Computed values

VBr3 (space group P-1, #2) | r²SCAN+U+rVV10 | net moment: 0.50 μB per atom
K3GdF6 (space group P21/c) | GGA-PBEsol | net moment: 0.70 μB per atom
AgNi(SO4)2 (space group P-1) | r2SCAN meta-GGA | net moment: 0.08 μB per atom
hexagonal RhB | r²SCAN+rVV10 | net moment: 0.00 μB per atom
KNaMo2O4 (space group R-3m, #166) | r²SCAN+U | net moment: 0.00 μB per atom
TiVTa2O8 (space group Imm2, #44) | r²SCAN+rVV10 | net moment: 0.25 μB per atom
ZnAl2GeSe6 (space group P-31m, #162) | r²SCAN+rVV10 | net moment: 0.00 μB per atom
Th3Si2 (space group P4/mbm, #127) | r²SCAN+D4 | net moment: 0.00 μB per atom
In2S (space group P6_3/mmc, #194) | r²SCAN+rVV10 | net moment: 0.00 μB per atom
Ca2Mg6ZnN6 (space group P6_3/mmc, #194) | r2SCAN meta-GGA | net moment: 0.00 μB per atom
LiFeHP2O7 (space group P-1) | r²SCAN+U | net moment: 0.00 μB per atom
Y5Pd2Pt (space group I4/mcm, #140) | r2SCAN meta-GGA | net moment: 0.12 μB per atom
Ta5Fe3 (space group P6_3/mcm, #193) | r2SCAN meta-GGA | net moment: 0.00 μB per atom
Ir3WO8 (space group Immm, #71) | GGA-PBEsol | net moment: 0.07 μB per atom
MgIn14TcO24 (space group P-1, #2) | r2SCAN meta-GGA (remark: the magnetic order is undecided) | net moment: 0.07 μB per atom
Co3(PO4)4 (space group P2_1/c, #14) | r²SCAN+U | net moment: 0.00 μB per atom
TaV4C5 (space group I4/m) | r2SCAN meta-GGA | net moment: 0.00 μB per atom
Sr16PbBi7PtSc7O48 (space group P-1, #2) | r²SCANh | net moment: 0.00 μB per atom
Y2Co2SiC (space group Immm, #71) | r2SCAN meta-GGA | net moment: 0.00 μB per atom
Sr24AlIr7O48 (space group P1, #1) | r2SCAN meta-GGA (remark: the magnetic order is undecided) | net moment: 0.00 μB per atom
Y4CoIr (space group C2/c, #15) | r2SCAN meta-GGA | net moment: 0.02 μB per atom
Mg3TaN3F (space group Pm-3m, #221) | GGA-PBEsol | net moment: 0.00 μB per atom
MgLa2FeSe6 (space group R-3) | GGA-PBEsol | net moment: 0.14 μB per atom
tetragonal BiFeO3, +2.4% axial strain in the [110] direction | PBEsol+SOC | net moment: 0.00 μB per atom [experiment: BiFeO3 (perovskite): saturation moment per atom 0.01 μB (in a saturating field, 5 K, weak ferromagnetism of canted antiferromagnet, epitaxial film, SQUID magnetometry)]
Rb2HgPu3O12 (space group P-1, #2) | r²SCAN+U | net moment: 0.11 μB per atom
veszelyite (Cu2Zn(PO4)(OH)3·2H2O) | r2SCAN meta-GGA | net moment: 0.00 μB per atom
CaMo2O(PO4)2 (space group Pnma, #62) | r²SCAN+U | net moment: 0.00 μB per atom
Ba3YInSb4 (space group P6_3/mmc, #194) | r2SCAN meta-GGA | net moment: 0.00 μB per atom
MnFe2Al3 (space group Cmmm, #65), at p = 2 GPa | DFT-LDA | net moment: 0.49 μB per atom
AcNp2F11 (space group Ibam, #72) | r²SCAN+U | net moment: 0.00 μB per atom
Fe6CoIr (space group Cmmm, #65) | r2SCAN meta-GGA | net moment: 2.42 μB per atom
Ce3Os (space group Pnma) | r2SCAN meta-GGA | net moment: 0.88 μB per atom